According to r²SCAN with HSE06 band edges, a Mg atom occupying a Sm lattice site in ν-samarium borate (site 2i at 0.06 0.35 0.27) (remark: further charges may be stable) has a zero phonon line (electron capture at charge 0) of 5.36 eV, a relaxation energy (electron capture at charge 0) of 1.36 eV, a mean phonon energy (electron capture at charge 0) of 81 meV, a lower bound on the Huang Rhys factor (electron capture at charge 0) of 16.8, a classical barrier to nonradiative capture (electron capture at charge 0) of 2.93 eV and an emission peak if radiative (electron capture at charge 0) of 3.99 eV.